Calculated properties

We ran r²SCAN+rVV10 on SrCa2BiN in P4/mmm and found that its 1D u_rms(Sr) at 0 K is 0.042 Å, its 1D u_rms(Ca) at 0 K is 0.054 Å, its 1D u_rms(Bi) at 0 K is 0.035 Å and its 1D u_rms(N) at 0 K is 0.061 Å.

We ran r2SCAN meta-GGA on Zr3Ca2O8 in C2/m and found that its 1D u_rms(Ca) at 0 K is 0.048 Å, its 1D u_rms(Zr) at 0 K is 0.035 Å and its 1D u_rms(O) at 0 K is 0.055 Å.

We ran r2SCAN meta-GGA on La3Ir in Pnma and found that its 1D u_rms(La) at 0 K is 0.043 Å and its 1D u_rms(Ir) at 0 K is 0.042 Å.

When V2MnSe4 in C2/m is calculated with r2SCAN meta-GGA, the 1D u_rms(Mn) at 0 K is 0.050 Å, the 1D u_rms(V) at 0 K is 0.043 Å and the 1D u_rms(Se) at 0 K is 0.040 Å.

We ran r²SCAN+rVV10 on CdHgTe2 in I-42d and found that its 1D u_rms(Hg) at 0 K is 0.049 Å, its 1D u_rms(Cd) at 0 K is 0.050 Å and its 1D u_rms(Te) at 0 K is 0.043 Å.

When ZrS2 in P21/m is calculated with r2SCAN meta-GGA, the 1D u_rms(Zr) at 0 K is 0.038 Å and the 1D u_rms(S) at 0 K is 0.049 Å.

When TbNi4Si in Cmmm is calculated with r2SCAN meta-GGA, the 1D u_rms(Tb) at 0 K is 0.033 Å, the 1D u_rms(Ni) at 0 K is 0.041 Å and the 1D u_rms(Si) at 0 K is 0.047 Å.

When InMn2AgSe4 in I-42m is calculated with r²SCAN+rVV10, the 1D u_rms(Ag) at 0 K is 0.056 Å, the 1D u_rms(Mn) at 0 K is 0.053 Å, the 1D u_rms(In) at 0 K is 0.044 Å and the 1D u_rms(Se) at 0 K is 0.047 Å.

When ZnN2O6 in Pa-3 is calculated with r2SCAN meta-GGA, the 1D u_rms(Zn) at 0 K is 0.049 Å, the 1D u_rms(N) at 0 K is 0.055 Å and the 1D u_rms(O) at 0 K is 0.069 Å.

When Pa2N3Cl in C2/m is calculated with r²SCAN+rVV10, the 1D u_rms(Pa) at 0 K is 0.026 Å, the 1D u_rms(N) at 0 K is 0.056 Å and the 1D u_rms(Cl) at 0 K is 0.056 Å.

We ran r2SCAN meta-GGA on Si2ON2 in Cmc2_1 and found that its 1D u_rms(Si) at 0 K is 0.038 Å, its 1D u_rms(O) at 0 K is 0.057 Å and its 1D u_rms(N) at 0 K is 0.049 Å.

We ran r2SCAN meta-GGA on Fe5B2 in Cmmm and found that its 1D u_rms(Fe) at 0 K is 0.037 Å and its 1D u_rms(B) at 0 K is 0.054 Å.

When L12 Ir3Sc is calculated with r2SCAN meta-GGA, the 1D u_rms(Sc) at 0 K is 0.042 Å and the 1D u_rms(Ir) at 0 K is 0.028 Å.

We ran r2SCAN meta-GGA on Ti3Sc5N8 in R-3m and found that its 1D u_rms(Sc) at 0 K is 0.037 Å, its 1D u_rms(Ti) at 0 K is 0.039 Å and its 1D u_rms(N) at 0 K is 0.050 Å.

When eta-Mn3W3C is calculated with r2SCAN meta-GGA, the 1D u_rms(W) at 0 K is 0.028 Å, the 1D u_rms(Mn) at 0 K is 0.038 Å and the 1D u_rms(C) at 0 K is 0.049 Å.

We ran r²SCAN+rVV10 on Ba2GeTe2S2 in P2_1/m and found that its 1D u_rms(Ba) at 0 K is 0.042 Å, its 1D u_rms(Ge) at 0 K is 0.043 Å, its 1D u_rms(Te) at 0 K is 0.045 Å and its 1D u_rms(S) at 0 K is 0.055 Å.